Computed values

We ran r2SCAN with HSE06 band edges on a N-on-S substitution (N_S) in enargite-type Cu3SbS4 (site 2a at 0 0.83 0.11, in the growth that favours it most) (remark: further charges may be stable) and found that its formation energy at the VBM for charge state -1 is 3.66 eV.